Computed values

Tm3Fe2Ge3 (Cmcm), gap: HSE06, wavelength: 365, period: 100, width: 30, height: 150 by Meep, on PBEsol → wire-grid extinction ratio at 365 nm 25.7 dB, wire-grid transmittance at 365 nm 65 %
K2TlLaO4 (P2/m) by r2SCAN → field gradient Vzz (Tl) 9.03 ×10²¹ V/m², field gradient's asymmetry (Tl) 0.58, field gradient Vzz (La) 16.0 ×10²¹ V/m², field gradient's asymmetry (La) 0.16, quadrupole coupling size (La) 79.6 MHz, highest NQR line (La) 17.0 MHz
CoMnWO6 (P-31c), at 300 K by r2SCAN+U → lattice thermal conductivity within one 100 nm grain (a) 4.9 W/(m K), lattice thermal conductivity within one 100 nm grain (b) 4.9 W/(m K), lattice thermal conductivity within one 100 nm grain (c) 3.3 W/(m K)
RuPtZnAl (F-43m) by r2SCAN → colour CIELAB (L*) 75, colour CIELAB (a*) 0.00, colour CIELAB (b*) 2, colour CIELAB (C*) 2
orthorhombic Bi2Se3 (Pnma), Br on Se's site, site 4c at 0.22 0.25 0.3 by HSE06 (remark: further charges may be stable) → transition level above valence band (+1/0) 1.53 eV, transition level below conduction band (+1/0) 0.00 eV
1T-Li2NiO2 by r2SCAN+U → Neel temperature 45 K, mean field temperature 71 K, Curie Weiss temperature 65 K, magnon bandwidth 27 meV, fastest magnon speed 1.3 km/s, slowest magnon speed 0.61 km/s
Cs2CuAuBr2Cl4 (I4/mmm) by r2SCAN+rVV10 → formation energy -1.27 eV per atom
C14H14Sn (P-1) by r2SCAN+rVV10 → mean Bader basin volume (Sn) 17.9 Å³, mean Bader basin volume (C) 11.0 Å³, mean Bader basin volume (H) 6.8 Å³
MoCoGe (Pnma) by r2SCAN → formation energy -0.08 eV per atom
Ag2MgSiTe4 (I-42m) by HSE06+SOC → undoped Seebeck coefficient (a, 600 K) -505 μV/K, undoped Seebeck coefficient (a, 900 K) -269 μV/K, undoped Seebeck coefficient (c, 600 K) -398 μV/K, undoped Seebeck coefficient (c, 900 K) -71 μV/K
tetragonal CdZnTe2(112) [zincblende (110)]/tetragonal CuInSe2(101) interface, lattice match 2 by r2SCAN+rVV10 → work of separation 0.530 J/m², shortest distance across 2.50 Å, interface dipole -0.208 eV
SrCaP2 (P-62m) by r2SCAN+rVV10 → bulk modulus 54 GPa